Task: estimate the r2SCAN result for HfZr₂Ti₃N₆ (Cm, #8).
Answer: cell volume (Z = 2) 258.1 Å³ and volume per atom 10.76 Å³

Task: estimate the r²SCAN+D3(BJ) result for Y₃ScIn₄O₁₂ (Pm, #6).
Answer: volume of the unit cell (20 atoms) 251.6 Å³